Simulation summary

tetragonal yttrium gallium silicide (YGa₂Si) in P4/mmm was studied in r²SCAN, where its L* (CIELAB colour) equals 86, its CIELAB a* equals 0.00, its b* value equals -1 and its C*ab equals 1.